{"formula": "GdMoC2", "sg": "Pnma", "xc": "DFT-r2SCAN", "G-modulus [GPa]": 103, "Young's modulus E [GPa]": 264, "ν": 0.28, "mass density [g/cm³]": 8.68, "bulk modulus [GPa]": 197, "elastic anisotropy index Aᵁ": 0.38}
{"formula": "H-terminated diamond(110)/ZrNi interface", "xc": "r²SCAN with HSE06 band edges", "remark": "this method failed its lab check", "n-SBH [eV]": 4.56, "p-SBH [eV]": 0.74}
{"formula": "HfCoBC", "sg": "P4/nmm", "xc": "r²SCAN + SOC", "Co orbital moment for magnetization along the c axis [μB]": 0.008, "orbital magnetic moment of cobalt with spins along the a axis [μB]": 0.012}
{"formula": "Ba₃O₆PtZn", "sg": "R-3c", "case": "V(Pt) center", "xc": "r²SCAN with HSE06 band edges", "remark": "further charges may be stable", "number of unpaired electrons in the +2 charge state": 0.00, "number of unpaired electrons in the 0 charge state": 0.00, "number of unpaired electrons in the -3 charge state": 1, "number of unpaired electrons in the -4 charge state": 0.00}
{"formula": "AgLa₂Pt", "sg": "P4/mmm", "xc": "DFT-r2SCAN", "wavelength of the reflectance dip [nm]": 720, "reflectivity at the dip [%]": 41}
{"formula": "AlO₃Sm perovskite", "xc": "r²SCAN shifted to the HSE06 gap", "remark": "4f levels left out", "energy at which direct absorption first reaches 1 per micrometre [eV]": 6.66, "computed blueshift of the absorption onset from the bandgap [eV]": 0.47, "energy at which direct absorption first reaches 10 per micrometre [eV]": 7.29, "direct absorption coefficient at 589 nm [per μm]": 0.00, "maximum theoretical PV efficiency for a 0.5-micrometer-thick absorber (direct absorption only) [%]": 0.0}
{"formula": "CaSr₂Zn₃", "sg": "P4/mmm", "xc": "DFT-r2SCAN", "L*": 82, "redness (a*)": 0.00, "b* value": 0.00, "C* value in CIELAB color space": 0.00}
{"formula": "Cs4SnO4", "sg": "P21/c", "xc": "r²SCAN+rVV10", "effective mass of electrons at an angle of 7° to the normal of the ab plane [m₀]": 0.37, "electron effective mass along b [m₀]": 0.38, "conduction-band effective mass at 7° from the a axis [m₀]": 0.41}
{"formula": "Ba₂Fe₃O₈Y", "sg": "P4/mmm", "xc": "r²SCAN+U", "average volume of barium atoms by Bader partitioning [Å³]": 21.3, "average volume of yttrium atoms by Bader partitioning [Å³]": 12.1, "average volume of iron atoms by Bader partitioning [Å³]": 8.3, "average volume of oxygen atoms by Bader partitioning [Å³]": 12.8}
{"formula": "Ga₄La₃Pd₄", "sg": "Immm", "xc": "DFT-r2SCAN", "average volume of lanthanum atoms by Bader partitioning [Å³]": 21.6, "average volume of palladium atoms by Bader partitioning [Å³]": 23.0, "average volume of gallium atoms by Bader partitioning [Å³]": 17.2}
{"formula": "amorphous Ge₃₄S₁₀Se₃₀Te₂₆", "xc": "r²SCAN+rVV10", "remark": "a learned potential made the glass; this method failed its lab check; its conductivities tend to be low", "κAF at 100 K [W m-1 K-1]": 0.130, "κAF at 150 K [W m-1 K-1]": 0.137, "κAF at 200 K [W m-1 K-1]": 0.140, "κAF at 250 K [W m-1 K-1]": 0.142, "κAF at 400 K [W m-1 K-1]": 0.144, "κAF at 500 K [W m-1 K-1]": 0.144}
{"formula": "CuO₁₀U₃", "sg": "P-1", "xc": "DFT-r2SCAN", "energy above hull (E_hull) [meV/atom]": 0.0, "cohesive energy per atom [eV per atom]": 6.37, "mass density [g/cm³]": 7.56, "E_form (SOC) [eV per atom]": -2.925}